First-principles data

We ran r²SCAN on Cu6ZnIn (space group Pmm2, orthorhombic) and found that its volume is 12.9 A^3/atom. When GdPd (space group Cmcm, orthorhombic) is calculated with LDA, the spin magnetic moment of Gd is 6.94 Bohr magnetons.